Formula  Space group  Method  Maximum local moment m_max [μ_B]  Saturation magnetization [T]  Fermi-level spin polarization magnitude [%]  FM stabilisation energy against the most favourable competing order [meV per magnetic atom]
InCr2BS6  P4_2/nnm, No. 134  r2SCAN+rVV10  2.82  0.00  0.00  -11